Au4Si [I-42m] | PBEsol | unit cell volume: 175.2 Å³ | number of atoms in the cell: 10 | volume per atom: 17.52 Å³
trigonal BeCdNCl [P3m1, no. 156] | PBEsol | unit cell volume: 68.74 Å³ | number of formula units Z: 1
orthorhombic MoRu3Al2 [Cmmm, no. 65] | r2SCAN+SOC | volume of the unit cell: 165.8 Å³ | number of atoms in the cell: 12 | volume per atom: 13.81 Å³
Sr2HfBiO6 [R3] | PBEsol | unit cell volume (hexagonal axes): 437.0 Å³ | number of atoms in the cell: 30
rhombohedral MgGa2TiO6 [R3, no. 146] | MACE-MPA-0 (machine-learned potential) | unit cell volume (hexagonal axes): 307.8 Å³ | number of formula units Z: 3
trigonal BaVBiO6 [P312, no. 149] | PBEsol | unit cell volume: 139.3 Å³ | number of formula units Z: 1
monoclinic ThTiSiO6 [Cm, no. 8] | r2SCAN | unit-cell volume: 216.5 Å³ | number of atoms in the cell: 18 | volume per atom: 12.03 Å³
monoclinic Ba2Sr(BO3)2 [C2/m, no. 12] | r2SCAN | volume of the conventional unit cell: 323.6 Å³ | number of atoms in the cell: 22
monoclinic Na2TeO3 [P21/c, no. 14] | HSE06 | cell volume V (Z = 4): 351.6 Å³
tetragonal Ta5Mn4Ni [P4/mmm, no. 123] | HSE06 | unit cell volume: 141.6 Å³ | number of formula units Z: 1
cubic TiCoPtAl [F-43m, no. 216] | EAM (force field) | unit cell volume (16 atoms): 237.3 Å³ | volume per atom: 14.83 Å³
orthorhombic CsGdBeTe3 [Cmcm, no. 63] | r2SCAN+rVV10 | volume of the conventional unit cell: 841.4 Å³ | number of atoms in the cell: 24
monoclinic Ag2In2Zr2Te3Se3 [Pm, no. 6] | PBEsol | volume of the conventional unit cell: 317.4 Å³ | number of formula units Z: 1 | volume per atom: 26.45 Å³
orthorhombic Ca2LaMn2O7 [Cmc21, no. 36] | r2SCAN | conventional cell volume (48 atoms): 565.9 Å³
trigonal Ta2NbWC2 [P3m1, no. 156] | rSCAN | cell volume (Z = 1): 81.10 Å³ | volume per atom: 13.52 Å³
orthorhombic LaPtInGa2 [F222, no. 22] | r2SCAN+D3(BJ) | unit cell volume: 410.4 Å³ | number of formula units Z: 4